Computed values

- magnesium yttrium bismuth oxide (Mg2YBiO6) [R3]: DFT-PBEsol volume of the unit cell (hexagonal axes) 365.0 Å³, number of atoms in the cell 30, volume per atom 12.17 Å³
- SbOF2 [P-1]: HSE06+D3 volume of the unit cell 123.4 Å³, number of formula units Z 2
- AlBN2 [R3m]: DFT-r2SCAN volume of the unit cell (hexagonal axes) 98.43 Å³, number of formula units Z 3, volume per atom 8.203 Å³
- terbium scandium sulfide (TbScS3) [Pnma]: DFT-r2SCAN volume of the unit cell 427.0 Å³, number of atoms in the cell 20